DFT results

formula, space group, functional, g(E_F) [per eV per atom]
orthorhombic Sr₆IrAu₂ intermetallic, No. 58, r2SCAN, 0.55
Ta2CrSi6, C222, r2SCAN, 0.15
monoclinic yttrium palladium silicide (Y₃Pd₂Si₄), No. 12, r2SCAN, 0.38
orthorhombic Sr₅YZn₆ intermetallic, No. 65, r2SCAN, 0.65
orthorhombic scandium platinum silicide (Sc₃PtSi₃), No. 62, r2SCAN, 0.54
tetragonal Ni₂CuZn₃ intermetallic, No. 123, r2SCAN, 0.34
hexagonal magnesium ruthenium iridium germanide (Mg₄RuIrGe₂), No. 187, r2SCAN, 0.51
cubic rubidium manganese fluoride (Rb₃Mn₄F₁₂), No. 229, r²SCAN+U, 0.15
Y2CrC2, C2/m, r2SCAN, 0.43
triclinic manganese silicide (Mn₁₃Si₂), No. 2, r2SCAN, 0.64
monoclinic Sc₆PdGa₃ intermetallic, No. 11, r2SCAN, 0.76
tetragonal cerium manganese silicide (CeMnSi), No. 129, r2SCAN, 0.36